Computed values

- In₂CrTe₄ (P3̄m1): r²SCAN+rVV10 ω_max 194 cm⁻¹, mean phonon frequency 109 cm⁻¹, θ_D (from mean phonon frequency) 209 K, width of the widest forbidden frequency range between phonon bands 13 cm⁻¹, ZPE 20.2 meV per atom, specific heat capacity at constant volume c_V (T = 298 K) 0.214 J/(g K)
- C₁₂H₂₈Cl₂CuN₄O₂ (P1̄): HSE size of the largest magnetic moment inside any copper atomic sphere 0.68 μB
- Y₂AuGa₃ (Cm): r²SCAN second-order elastic constant C46 5.7 GPa
- Cs₂Zn₂O₃ (C2/m): r²SCAN n(Cs 5p) per atom summed over filled states 5.9, mean energy of the filled cesium 5p states measured from the valence band edge -8.13 eV, n(Zn 3d) per atom summed over filled states 9.9, mean energy of the filled zinc 3d states measured from the valence band edge -4.91 eV, n(O 2p) per atom summed over filled states 5.4, mean energy of the filled oxygen 2p states measured from the valence band edge -1.82 eV
- ScCu4As2 (P42/mnm): LAK (remark: doubtful: it includes the strain energy of another functional's geometry) E_f -0.35 eV per atom
- RuSbP (Pmn2₁): SevenNet-l3i5 (machine-learned potential) frequency of the lowest Γ-point optical mode (negative values denote imaginary frequencies) 78.56 cm⁻¹
- InAuNiSn(010) surface (C2/m), 10.3 Å thick film: r²SCAN+rVV10 workfunction 4.62 eV
- Zr4SnC2Se (P-6m2): r²SCAN Zr–C nearest-neighbor distance 2.33 Å, Zr–Se nearest-neighbor distance 2.78 Å, Zr–Sn nearest-neighbor distance 3.12 Å
- BiAsO₄ (C2/c): DD-RSH-CAM with spin-orbit coupling calculated DD-RSH-CAM minimum direct gap minus fundamental gap 0.08 eV
- Hf2TiO6 (P21/c): r²SCAN0 (remark: without LO-TO splitting) highest-frequency Γ mode without LO–TO splitting 868 cm⁻¹
- Y4Si2O7S3 (I41/amd), P on Si's site, in the growth that favours it most: r²SCAN with HSE06 band edges E_form at the VBM (q = +1) -0.74 eV, E_form at the VBM (q = -1) 4.93 eV
- CaNi₄As₃ (P4/mmm): r²SCAN interband contribution to ε_2 at 0.5 eV 43, interband contribution to ε_2 at 0.75 eV 32, interband contribution to ε_2 at 1 eV 24, interband contribution to ε_2 at 1.25 eV 18, interband contribution to ε_2 at 1.5 eV 19, interband contribution to ε_2 at 2 eV 12
- Mg2MnMoO6 (P1): r²SCAN+U and HSE06 (remark: signs depend on the cell's orientation) piezoelectric stress constant (e11) -0.37 C/m2, piezoelectric stress constant (e12) 0.17 C/m2, piezoelectric stress constant (e13) 0.08 C/m2, piezoelectric stress constant (e14) 0.20 C/m2, piezoelectric stress constant (e15) 0.38 C/m2, piezoelectric stress constant (e16) -0.11 C/m2
- Ba₃La₂UN₆ (C2/m): r²SCAN E_f -1.26 eV per atom
- Pd2Pt7CuSb2 (Cmmm): r²SCAN mean atomic volume 16.2 Å^3/atom
- C₁₂H₁₀Cl₂HgN₄O₂ (P2/c): r²SCAN+rVV10 elastic shear modulus 8.6 GPa, Young's modulus of elasticity 22.3 GPa, ν 0.29, theoretical density 2.47 g/cc, K 16.4 GPa, universal elastic anisotropy index 2.0
- β-cristobalite SiO₂ (I4̄2d), (100) plane strained biaxially by +2.4%, remaining dimensions unchanged: GLLB-SC reciprocal of the direction-averaged inverse hole effective mass 2.730 m_0
- Ca₅Sb₂As (Pnma): r²SCAN+rVV10 avg. Bader charge (Ca) 1.34 e, avg. Bader charge (Sb) -2.12 e, avg. Bader charge (As) -2.13 e
- LiScZr₅S₈ (P3₁): r²SCAN calculated bandgap 0.00 eV
- Al₂IrO₆ (P4₂/mnm): r²SCAN site magnetic moment (max.) 0.34 μB, magnetisation μ_0M 0.00 T, Fermi-level spin polarization magnitude 0.00 %, E(lowest non-FM order) − E(FM) -13 meV per magnetic atom
- NiPtZnIn (F4̄3m): r²SCAN ω_p 7.09 eV, v_F,rms 7.91 ×10⁵ m/s, product of resistivity and mean free path 7.92 ×10⁻¹⁶ Ω m²
- amorphous Ge₀.₁₅As₀.₂₉Te₀.₁S₀.₄₆: r²SCAN+rVV10 (remark: a learned potential made the glass; this method failed its lab check; its conductivities tend to be low) κ_AF(100 K) 0.140 W m⁻¹ K⁻¹, κ_AF(150 K) 0.153 W m⁻¹ K⁻¹, κ_AF(200 K) 0.160 W m⁻¹ K⁻¹, κ_AF(250 K) 0.163 W m⁻¹ K⁻¹, κ_AF(400 K) 0.168 W m⁻¹ K⁻¹, κ_AF(500 K) 0.169 W m⁻¹ K⁻¹
- Ti₂As (I4/mmm): GGA-PBEsol mean atomic volume 15.5 Å^3/atom
- Ag₃Sn₂Si₃P₆ (I4̄3m), conduction electrons: HSE06 + SOC Seebeck coefficient (1e+18 cm⁻³ doping, 300 K) -480 μV/K, Seebeck coefficient (1e+19 cm⁻³ doping, 300 K) -286 μV/K, Seebeck coefficient (1e+20 cm⁻³ doping, 300 K) -119 μV/K, Seebeck coefficient (1e+21 cm⁻³ doping, 300 K) -43 μV/K
- MgLa2SnO6 (R-3), +2.4% uniaxial strain along [0001], other dimensions held: HSE frequency of the lowest Γ-point optical mode (negative values denote imaginary frequencies) -50.74 cm⁻¹
- ordered Zr₀.₅Ti₀.₅Fe (Fm3̄m): r²SCAN CIELAB lightness 77, redness (a*) -1, color parameter b* 0.00, metric chroma C*_ab 1
- Rb₂GeBr₅Cl (I4mm): r²SCAN+rVV10 shifted to the HSE06 gap calculated absorption onset relative to the band gap 0.64 eV, optical absorption edge at 10 μm⁻¹ (direct transitions only) 3.17 eV, direct-transition absorption coefficient α(589 nm) 0.30 per μm, ideal solar cell efficiency for a 0.5 μm thick absorber with direct absorption only 13.5 %
- K₅TcO₄F₂ (Amm2): r²SCAN hull distance 5 meV per atom, atomisation energy per atom 4.09 eV per atom, theoretical density 2.80 g/cc
- SrTh3CN3 (Pm-3m): HSEsol E_f -1.20 eV per atom
- LaPdAuGa₂ (P4/nmm): r²SCAN second-order elastic constant C11 153 GPa, second-order elastic constant C12 58.4 GPa, second-order elastic constant C13 97.6 GPa, second-order elastic constant C33 122 GPa, second-order elastic constant C44 31.5 GPa, second-order elastic constant C66 20.8 GPa
- Ba₂Ca₃Pt₄ (P2₁/c): r²SCAN Fermi-level density of states 0.37 per eV per atom
- K₃AgNp₂O₉ (P3̄m1): r²SCAN calculated smallest direct band-gap energy E_g,dir 0.38 eV, calculated fundamental gap including spin–orbit effects 0.11 eV